Ti3Te2Se (space group R32); RPA@r2SCAN; energy of formation -0.87 eV/atom
Ga<sub>11</sub>Hf<sub>3</sub>ZnZr (space group P4mm, #99); r2SCAN; energy of formation -0.43 eV/atom
Cl<sub>5</sub>CuSe (space group C2, #5); r2SCAN+U+rVV10; energy of formation -0.46 eV/atom
Pt<sub>3</sub>SnY<sub>4</sub> (space group Pmm2, #25); r2SCAN; energy of formation -1.19 eV/atom
Cl<sub>8</sub>CsIn<sub>3</sub> (space group P-3m1, #164); r2SCAN+rVV10; energy of formation -1.45 eV/atom
PuPt5 (space group P6/mmm); r2SCAN; energy of formation -0.68 eV/atom; vs lab value: PuPt5 (phase not stated): formation enthalpy = -265 kJ/mol (298 K, Knudsen effusion mass spectrometry)
InMn<sub>2</sub>O<sub>7</sub>Y (space group Imma, #74); HSE06; energy of formation -2.16 eV/atom
B<sub>2</sub>BrCo<sub>4</sub>La<sub>3</sub>Si<sub>2</sub> (space group I-4m2, #119), spin polarisation off; r2SCAN; energy of formation -0.66 eV/atom
Ag2CuIn (space group I-4m2); r2SCAN; energy of formation 0.03 eV/atom
Zr5Zn3In (space group P63/mcm); r2SCAN; energy of formation -0.25 eV/atom
Nb<sub>2</sub>Si<sub>6</sub>Ti (space group C222, #21); BEEF-vdW; energy of formation -0.54 eV/atom
CuPPd (space group F-43m, #216); HSE06; energy of formation -0.27 eV/atom
chalcopyrite InLiTe<sub>2</sub>; BLYP; energy of formation -0.75 eV/atom
Pd4Ag3 (space group R-3m); revTPSS; energy of formation -0.05 eV/atom
NiRh<sub>2</sub>Zn (space group Cm, #8); r2SCAN; energy of formation -0.13 eV/atom
CdGe3Br8 (space group R-3m); r2SCAN+rVV10; energy of formation -0.67 eV/atom
C<sub>14</sub>H<sub>10</sub>Br<sub>2</sub>Cu<sub>2</sub>N<sub>4</sub> (space group C2/c, #15); r2SCAN+rVV10; energy of formation -0.01 eV/atom
Cu<sub>6</sub>Ge<sub>2</sub>La (space group P4/mmm, #123); r2SCAN; energy of formation -0.27 eV/atom
SiW (space group P2<sub>1</sub>3, #198); r2SCAN; energy of formation -0.16 eV/atom
MgSe<sub>4</sub>Zn<sub>3</sub> (space group P-43m, #215); r2SCAN+rVV10; energy of formation -0.97 eV/atom
ScAu4Zn6 (space group P-6m2); r2SCAN; energy of formation -0.30 eV/atom
Mo6IrCu (space group Pm-3); PBEsol; energy of formation 0.01 eV/atom
KAlH4P4O14 (space group P-1); r2SCAN+rVV10; energy of formation -2.23 eV/atom
CoS<sub>2</sub>Ti<sub>3</sub>Zr<sub>3</sub> (space group P-62m, #189); LAK (remark: doubtful: it includes the strain energy of another functional's geometry); energy of formation -0.77 eV/atom
B<sub>4</sub>Ir<sub>4</sub>Lu (space group I4<sub>1</sub>/acd, #142); r2SCAN; energy of formation -0.51 eV/atom
NiY<sub>2</sub>Zn<sub>3</sub> (space group Pmm2, #25); MACE-MPA-0 (machine-learned potential); energy of formation -0.40 eV/atom
BaFe2IrO6(O2) (space group C2/m); r2SCAN+U; energy of formation -1.43 eV/atom
S<sub>5</sub>SeSn<sub>2</sub>V (space group P3m1, #156); rev-vdW-DF2; energy of formation -0.58 eV/atom
Au<sub>6</sub>CrPd (space group P4/mmm, #123); r2SCAN; energy of formation -0.08 eV/atom
Ba<sub>2</sub>KO<sub>6</sub>Pu (space group P2<sub>1</sub>/c, #14); r2SCAN+U; energy of formation -2.75 eV/atom
ScTeY<sub>2</sub> (space group Amm2, #38); r2SCAN+rVV10; energy of formation -0.72 eV/atom
AuK<sub>5</sub>O<sub>2</sub>Te (space group P4/mmm, #123); MACE-MPA-0 (machine-learned potential); energy of formation -1.14 eV/atom